DFT-r2SCAN gives scandium hafnium nitride (Sc$_2$HfN$_3$) (space group P$\bar{3}$m1) a cell volume (Z = 1) of 68.74 Å³. DFT-r2SCAN predicts that BaCu2Al (space group R-3m) has a unit cell volume (hexagonal axes, 12 atoms) of 275.6 Å³.